Q: What does r²SCAN give for Th6Mn23-type Y6Fe23 (Fm-3m)?
A: The abs. cross section per particle volume (small sphere in water, 400–700 nm) is 14 μm²/μm³ and the abs. cross section per particle volume (small sphere in water, 700–1350 nm) is 5.5 μm²/μm³.

Task: estimate the r²SCAN result for La₂Pd₄AgGe₃ (P-4m2, No. 115).
Answer: abs. cross section per particle volume (small sphere in water, 400–700 nm) 23 μm²/μm³ and abs. cross section per particle volume (small sphere in water, 700–1350 nm) 7.4 μm²/μm³

Task: estimate the r²SCAN result for Ca₂AuGa₄Al₃ (P-4m2, No. 115).
Answer: abs. cross section per particle volume (small sphere in water, 400–700 nm) 11 μm²/μm³ and abs. cross section per particle volume (small sphere in water, 700–1350 nm) 4.5 μm²/μm³

Q: What does r2SCAN+rVV10 give for Sr₄YTe₅ (I4/m, No. 87)?
A: The abs. cross section per particle volume (small sphere in water, 400–700 nm) is 1.8 μm²/μm³ and the abs. cross section per particle volume (small sphere in water, 700–1350 nm) is 7.1 μm²/μm³.

Q: What does r2SCAN+rVV10 give for SrSnBi2 (P4/mmm)?
A: The abs. cross section per particle volume (small sphere in water, 400–700 nm) is 16 μm²/μm³ and the abs. cross section per particle volume (small sphere in water, 700–1350 nm) is 2.4 μm²/μm³.

Q: What does r²SCAN give for CaIn6 (P4/nbm)?
A: The abs. cross section per particle volume (small sphere in water, 400–700 nm) is 9.1 μm²/μm³ and the abs. cross section per particle volume (small sphere in water, 700–1350 nm) is 3.0 μm²/μm³.

Q: What does r²SCAN give for Ca₂Cu₂Al₃ (C2/m, No. 12)?
A: The abs. cross section per particle volume (small sphere in water, 400–700 nm) is 19 μm²/μm³ and the abs. cross section per particle volume (small sphere in water, 700–1350 nm) is 5.7 μm²/μm³.

Q: What does r2SCAN+U give for SrNi₃Pd₄O₁₂ (Im-3, No. 204)?
A: The abs. cross section per particle volume (small sphere in water, 400–700 nm) is 13 μm²/μm³ and the abs. cross section per particle volume (small sphere in water, 700–1350 nm) is 4.3 μm²/μm³.